{"compound": "orthorhombic CuS2", "space_group": "Pnnm, No. 58", "method": "vdW-DF3-opt2", "magnetization M [Bohr magnetons per atom]": 0.00}
{"compound": "monoclinic ordered InTe0.5S2.5", "space_group": "Cm, No. 8", "method": "r2SCAN+rVV10", "magnetization M [Bohr magnetons per atom]": 0.00}
{"compound": "VAgAl", "space_group": "P4/nmm", "method": "DFT (r2SCAN)", "magnetization M [Bohr magnetons per atom]": 0.00}
{"compound": "Cs2CrH5", "space_group": "P4/mmm", "method": "DFT (r2SCAN)", "magnetization M [Bohr magnetons per atom]": 0.00}
{"compound": "monoclinic Ge2Si2IBr", "space_group": "P2/m, No. 10", "method": "rev-vdW-DF2", "magnetization M [Bohr magnetons per atom]": 0.00}
{"compound": "monoclinic Tl2Mn3F8", "space_group": "C2/m, No. 12", "method": "r2SCAN+U", "remark": "the magnetic order is undecided", "magnetization M [Bohr magnetons per atom]": 1.15}
{"compound": "tetragonal Tl2CdGeTe4", "space_group": "I-42m, No. 121", "method": "DFT (r2SCAN)", "magnetization M [Bohr magnetons per atom]": 0.00}
{"compound": "trigonal Co5Pd", "space_group": "P-3m1, No. 164", "system": "lattice parameters set to Ir5Pd values", "method": "DFT (r2SCAN)", "magnetization M [Bohr magnetons per atom]": 1.68}